Simulation summary

Task: estimate the GGA-PBEsol result for MgRhCu2 in I-4m2 (using the MgAgCu2 cell parameters).
Answer: basal-plane resistivity due to electron-phonon scattering at room temperature 12.77 μΩ·cm, ρc (phonon-limited, 300 K) 11.01 μΩ·cm, EPC constant λ 0.249 and electron MFP at room temperature 9.181 nm

Task: estimate the HSE result for PbAl3(BO3)4 in R32.
Answer: calculated energy gap 0.00 eV

Q: What does r2SCAN+rVV10 give for Sr4InN in Cmcm?
A: The electric field gradient Vzz at In is 5.46 ×10²¹ V/m², the EFG asymmetry parameter η at the In site is 0.77, the magnitude of CQ(In) is 102 MHz, the highest zero-field quadrupole resonance frequency of the In nuclei is 16.1 MHz, the electric field gradient Vzz at N is 0.96 ×10²¹ V/m² and the EFG asymmetry parameter η at the N site is 0.88.

Q: What does r2SCAN+rVV10 give for TlBi2Br7 in P-1?
A: The energy above hull (E_hull) is 16 meV atom⁻¹, the cohesive energy of the solid is 2.62 eV atom⁻¹, the calculated density is 5.86 g/cm³ and the formation energy with SOC is -0.751 eV atom⁻¹.

Task: estimate the r²SCAN result for Hg2SSe in P-4m2.
Answer: E_form -0.24 eV atom⁻¹

Q: What does HSE06 + spin-orbit coupling give for the junction between Al0.1875In0.8125As and In0.8125Ga0.1875As0.8125Sb0.1875, strained to InAs (001)?
A: The barrier height for electrons going from Al0.1875In0.8125As to In0.8125Ga0.1875As0.8125Sb0.1875 is -0.192 eV, the barrier height for holes going from Al0.1875In0.8125As to In0.8125Ga0.1875As0.8125Sb0.1875 is -0.219 eV, the calculated Eg(In0.8125Al0.1875As) is 0.589 eV and the calculated Eg(In0.8125Ga0.1875As0.8125Sb0.1875) is 0.178 eV.

Task: estimate the r2SCAN with HSE06 band edges result for the CoSi2/Si(111) interface, with In segregated at the interface (remark: this method failed its lab check).
Answer: Ec − EF at the interface 0.60 eV and EF − Ev at the interface 0.52 eV

Task: estimate the GW (G0W0@r2SCAN) result for Y3TaO7 in C2221.
Answer: calculated energy gap 5.83 eV